compound & space group & method & remark & result \\
\hline
K$_{3}$Sr & Pm-3m, #221 & optB88-vdW & - & conventional cell volume (4 atoms) 265.2 Å³ \\
ZnB2CSi & Pmn21 & PET-MAD-S 1.6 (machine-learned potential) & doubtful: it relaxed to a cell whose proportions differ from the given one's by over 8% & cell volume V (Z = 2) 125.2 Å³ \\
La$_{3}$Ni$_{4}$Ga$_{7}$ & C2/m, #12 & r²SCAN & - & conventional cell volume (Z = 2) 508.5 Å³ \\
MoFeAl6 & C2/m & SevenNet-l3i5 (machine-learned potential) & doubtful: it relaxed to a cell whose proportions differ from the given one's by over 8% & unit-cell volume 233.9 Å³; number of formula units Z 2 \\